Ge₄O₄Se₅SiTe [No. 20] by DFT (r2SCAN) => formation energy from the elements -1.07 eV/atom